Calculated properties

1. Y$_6$As$_2$Te$_3$Se in C2/m: r²SCAN+rVV10 volume of the conventional unit cell 637.0 Å³, number of atoms in the cell 24
2. BaW$_2$P$_2$ in I4/mmm: r2SCAN volume of the conventional unit cell 209.3 Å³, number of atoms in the cell 10
3. BaLa$_4$Y$_4$ in I4/mmm: PET-OMat-S (machine-learned potential) volume of the conventional unit cell (Z = 2) 664.3 Å³
4. ScIr$_2$AgB$_2$ in Cmmm: PET-OMat-S (machine-learned potential) volume of the conventional unit cell 165.6 Å³, number of formula units Z 2, volume per atom 13.80 Å³